DFT results

Compound  Symmetry  Case  Functional  Remark  Result
MoFe2Al  Fm-3m  (110) surface, 8.2 Å film  PBEsol+DMFT  not the ground state  coefficient of the T-linear term in the electronic heat capacity 13.668 mJ/(mol K²)
Pd2AgSn  P4/mmm  on the lattice of Au2AgSn  PBEsol+DMFT  -  coefficient of the T-linear term in the electronic heat capacity 3.432 mJ/(mol K²)
SnGaAu2Sr  I-4m2  -  r²SCAN  -  energy above the hull (EAH) 53 meV per atom; cohesive energy (E_coh) 3.51 eV/atom; DOS at the Fermi level 0.40 per eV per atom; bare Sommerfeld coefficient 4.75 mJ/(mol K²); density ρ 9.46 g/cm^3; heat of formation with spin-orbit effects included -0.575 eV/atom
Cu3NiLa3  C2/m  -  r²SCAN  -  energy above the hull (EAH) 12 meV per atom; cohesive energy (E_coh) 4.21 eV/atom; DOS at the Fermi level 0.59 per eV per atom; bare Sommerfeld coefficient 9.73 mJ/(mol K²); density ρ 6.95 g/cm^3
amorphous Co56P19Ge14Zr11  -  -  r²SCAN  a learned potential made the glass  vibrational entropy at 300 K 3.45 k_B per atom; zero-point energy 40.1 meV per atom
NiMo  P2_1/m  -  r²SCAN  -  energy above the hull (EAH) 41 meV per atom; cohesive energy (E_coh) 5.14 eV/atom; DOS at the Fermi level 0.89 per eV per atom; bare Sommerfeld coefficient 4.20 mJ/(mol K²); density ρ 9.97 g/cm^3
ordered Hf0.5Zr2.5Si2  P4/m  -  r²SCAN  -  energy above the hull (EAH) 0.0 meV per atom; cohesive energy (E_coh) 6.27 eV/atom; DOS at the Fermi level 0.72 per eV per atom; bare Sommerfeld coefficient 8.50 mJ/(mol K²); density ρ 6.67 g/cm^3; heat of formation with spin-orbit effects included -0.920 eV/atom
La5Ru2Ge  I4/mcm  -  r²SCAN  -  energy above the hull (EAH) 40 meV per atom; cohesive energy (E_coh) 4.99 eV/atom; DOS at the Fermi level 0.93 per eV per atom; bare Sommerfeld coefficient 17.52 mJ/(mol K²); density ρ 7.45 g/cm^3